| formula | functional | remark | calculated insulator gap [eV] |
|---|---|---|---|
| 4H-SiC channel with an amorphous Al<sub>0.6</sub>Ta<sub>0.4</sub>O<sub>1.9</sub> dielectric | dielectric-dependent PBE0 | a learned potential made the glass | 6.49 |
| amorphous Mg0.8Al0.2O1.1 on SiGe3 | dielectric-dependent PBE0 | a learned potential made the glass; this method failed its lab check | 6.068 |
| 4H-SiC channel with an amorphous Ge<sub>0.6</sub>Al<sub>0.4</sub>O<sub>1.8</sub> dielectric | dielectric-dependent PBE0 | a learned potential made the glass | 6.663 |
| GaN channel with an amorphous ScTaO<sub>4</sub> dielectric | dielectric-dependent PBE0 | a learned potential made the glass | 5.75 |
| 4H-SiC channel with an amorphous Ca<sub>0.9</sub>Si<sub>0.1</sub>O<sub>1.1</sub> dielectric | dielectric-dependent PBE0 | a learned potential made the glass | 5.271 |
| GaN channel with an amorphous Hf<sub>0.7</sub>Sm<sub>0.3</sub>O<sub>1.85</sub> dielectric | dielectric-dependent PBE0 | a learned potential made the glass; 4f levels left out | 6.038 |
| amorphous Sc0.7In0.3O1.5 on GaN | dielectric-dependent PBE0 | a learned potential made the glass | 4.580 |
| 4H-SiC channel with an amorphous Nb<sub>0.7</sub>La<sub>0.3</sub>O<sub>2.2</sub> dielectric | dielectric-dependent PBE0 | a learned potential made the glass | 5.403 |
| GaN channel with an amorphous Zr<sub>0.8</sub>Nb<sub>0.2</sub>O<sub>2.1</sub> dielectric | dielectric-dependent PBE0 | a learned potential made the glass | 5.271 |
| amorphous Nb2Sr2O7 on Si | dielectric-dependent PBE0 | a learned potential made the glass; this method failed its lab check | 5.907 |
| 1L MoS<sub>2</sub> channel with an amorphous Ta<sub>0.9</sub>Hf<sub>0.1</sub>O<sub>2.45</sub> dielectric | dielectric-dependent PBE0 | a learned potential made the glass; this method failed its lab check | 5.626 |